compound & symmetry & system & theory & remark & result \\
\hline
MgCdTe₂ & Pmn2₁, #31 & Teᵢ center & r2SCAN+rVV10 with HSE06 band edges & further charges may be stable & zero-phonon transition energy for electron capture by the q = +1 defect 2.09 eV; relaxation energy E_rel (electron capture, initial charge +1) 0.24 eV; mean phonon energy Eph for capture of an electron by the +1 charge state 22 meV; HR factor S, lower limit (e⁻ capture, charge state +1) 11.0; classical electron capture barrier for charge state +1 3.56 eV; emission maximum assuming radiative electron capture by a center of charge +1 1.85 eV \\
Na₁₄Cd₂O₉ & P-3, #147 & V_Na center, Wyckoff 2c, x = 0, y = 0, z = 0.25 & r2SCAN with HSE06 band edges & further charges may be stable & zero-phonon transition energy for electron capture by the q = 0 defect 1.51 eV; relaxation energy E_rel (electron capture, initial charge 0) 0.81 eV; mean phonon energy Eph for capture of an electron by the 0 charge state 39 meV; HR factor S, lower limit (e⁻ capture, charge state 0) 20.9; classical electron capture barrier for charge state 0 0.15 eV; emission maximum assuming radiative electron capture by a center of charge 0 0.70 eV \\
zinc-blende GaAs & F-43m & Sn on As's site & DD-RSH-CAM & - & zero-phonon transition energy for electron capture by the q = 0 defect 0.98 eV; relaxation energy E_rel (electron capture, initial charge 0) 0.23 eV; mean phonon energy Eph for capture of an electron by the 0 charge state 28 meV; HR factor S, lower limit (e⁻ capture, charge state 0) 8.2; classical electron capture barrier for charge state 0 0.63 eV; emission maximum assuming radiative electron capture by a center of charge 0 0.76 eV \\
post-perovskite MgGeO3 & Cmcm & Ge vacancy & r2SCAN with HSE06 band edges & further charges may be stable & zero-phonon transition energy for electron capture by the q = -3 defect 2.25 eV; relaxation energy E_rel (electron capture, initial charge -3) 1.43 eV; mean phonon energy Eph for capture of an electron by the -3 charge state 64 meV; HR factor S, lower limit (e⁻ capture, charge state -3) 22.3; classical electron capture barrier for charge state -3 0.12 eV; emission maximum assuming radiative electron capture by a center of charge -3 0.82 eV \\
AgScP₂Se₆ & P-31c, #163 & V_P center & r2SCAN+rVV10 with HSE06 band edges & - & zero-phonon transition energy for electron capture by the q = 0 defect 1.21 eV; relaxation energy E_rel (electron capture, initial charge 0) 0.34 eV; mean phonon energy Eph for capture of an electron by the 0 charge state 24 meV; classical electron capture barrier for charge state 0 0.56 eV; emission maximum assuming radiative electron capture by a center of charge 0 0.87 eV; free-to-bound emission linewidth at 300 K (electron capture in charge state 0) 0.32 eV \\
chalcopyrite ZnSiP₂ & I-42d, #122 & Siᵢ center & r2SCAN with HSE06 band edges & - & zero-phonon transition energy for electron capture by the q = +1 defect 1.01 eV; relaxation energy E_rel (electron capture, initial charge +1) 0.84 eV \\
hexagonal BN & - & Sr_B center & r2SCAN+rVV10 with HSE06 band edges & - & zero-phonon transition energy for electron capture by the q = 0 defect 2.94 eV; relaxation energy E_rel (electron capture, initial charge 0) 0.53 eV; emission maximum assuming radiative electron capture by a center of charge 0 2.41 eV; free-to-bound emission linewidth at 300 K (electron capture in charge state 0) 0.59 eV \\
SrLaInO₄ & Pca2₁, #29 & Mg_In center & r2SCAN with HSE06 band edges & further charges may be stable & zero-phonon transition energy for electron capture by the q = 0 defect 3.35 eV; relaxation energy E_rel (electron capture, initial charge 0) 1.20 eV; mean phonon energy Eph for capture of an electron by the 0 charge state 47 meV; HR factor S, lower limit (e⁻ capture, charge state 0) 25.3; classical electron capture barrier for charge state 0 0.97 eV; emission maximum assuming radiative electron capture by a center of charge 0 2.16 eV \\